DFT results

| compound | symmetry | theory | remark | result |
|---|---|---|---|---|
| Y₂Co₃Al₁₄ | P6₃/mmc | r²SCAN | - | energy above hull (E_hull) 0.0 meV atom⁻¹; E_coh per atom 4.27 eV atom⁻¹; DOS(EF) 0.36 per eV per atom; bare Sommerfeld coefficient 16.0 mJ/(mol K²); mass per unit volume 4.12 g/cm³ |
| Zr2Si | I4/mcm | r2SCAN, quasi-harmonic to first order, at constant pressure, with the electrons' part, if any | - | r2SCAN-calculated heat capacity Cp at 300 K 69.9 J/(mol K) |
| Ba₂InGa₂As₄ | C2/m | r2SCAN+rVV10 | - | energy above hull (E_hull) 107 meV atom⁻¹; E_coh per atom 3.58 eV atom⁻¹; DOS(EF) 0.25 per eV per atom; bare Sommerfeld coefficient 5.31 mJ/(mol K²); mass per unit volume 5.82 g/cm³ |
| Co₅Al₃ | Im3̄m | PBEsol+DMFT | - | Sommerfeld parameter γ 203.68 mJ/(mol K²) |
| 3R-Ta₂CS₂ | - | r2SCAN+rVV10 | - | energy above hull (E_hull) 15 meV atom⁻¹; E_coh per atom 7.19 eV atom⁻¹; DOS(EF) 0.27 per eV per atom; bare Sommerfeld coefficient 3.20 mJ/(mol K²); mass per unit volume 9.12 g/cm³; formation energy per atom including spin-orbit coupling -1.075 eV atom⁻¹ |
| Sc₂CoAs₂ | P6₃/mmc | r²SCAN | - | energy above hull (E_hull) 145 meV atom⁻¹; E_coh per atom 4.83 eV atom⁻¹; DOS(EF) 0.18 per eV per atom; bare Sommerfeld coefficient 2.10 mJ/(mol K²); mass per unit volume 5.66 g/cm³ |
| RbLi₂BO₃ | Pnma | r2SCAN+rVV10, harmonic | - | maximum phonon frequency (dispersion-corrected r2SCAN) 1385 cm⁻¹; S_vib(298 K, r2SCAN+vdW) 130.9 J/(mol K); frequency of the most unstable phonon mode in r2SCAN with van der Waals corrections (negative, or 0 if none is unstable) 0 cm⁻¹ |
| Mg₃MnS₄ | P2/c | r²SCAN | - | vibrational entropy S_vib at T = 50 K 10.4 J/(mol K); vibrational entropy S_vib at T = 100 K 52.8 J/(mol K); vibrational entropy S_vib at T = 200 K 145.6 J/(mol K); vibrational entropy S_vib at T = 298 K 215.2 J/(mol K); vibrational entropy S_vib at T = 600 K 347.2 J/(mol K); vibrational entropy S_vib at T = 1000 K 448.0 J/(mol K) |
| pyrochlore iridate Nd₂Ir₂O₇ | - | PBEsol, harmonic | - | top-to-bottom frequency ratio of the lowest-lying gap in the PBEsol phonon spectrum (1 when there is no gap) 1; zero-point vibrational energy calculated with PBEsol 63.7 meV atom⁻¹; vibrational entropy at 298 K (PBEsol) 230 J/(mol K) |
| amorphous Al52Hf24Zr16Ti8 oxide | - | r2SCAN+rVV10 | a learned potential made the glass | lattice vibrational entropy at 300 K 1.96 k_B per atom; zero-point vibrational energy (ZPVE) 79.6 meV atom⁻¹ |
| Si₀.₃₁C₀.₄₃H₀.₂₆ glass (2.373 g/cm3) | - | r2SCAN+rVV10 | a learned potential made the glass | lattice vibrational entropy at 300 K 0.972 k_B per atom; zero-point vibrational energy (ZPVE) 157 meV atom⁻¹ |
| Na₂CeInSe₄ | P2/m | r2SCAN+rVV10 | - | energy above hull (E_hull) 40 meV atom⁻¹; E_coh per atom 3.95 eV atom⁻¹; DOS(EF) 0.32 per eV per atom; bare Sommerfeld coefficient 6.08 mJ/(mol K²); mass per unit volume 5.01 g/cm³ |
| Ga4Fe4N | I4/mmm | PBEsol+DMFT | - | Sommerfeld parameter γ 46.575 mJ/(mol K²) |
| RhCoZnAl | F4̄3m | PBEsol+DMFT | - | Sommerfeld parameter γ 5.248 mJ/(mol K²) |
| RhCo₄Ni | P3m1 | PBEsol+DMFT | - | Sommerfeld parameter γ 78.06 mJ/(mol K²) |
| Y₂AlSiC | P2₁/m | r²SCAN | - | energy above hull (E_hull) 63 meV atom⁻¹; E_coh per atom 5.43 eV atom⁻¹; DOS(EF) 0.34 per eV per atom; bare Sommerfeld coefficient 3.95 mJ/(mol K²); mass per unit volume 4.15 g/cm³ |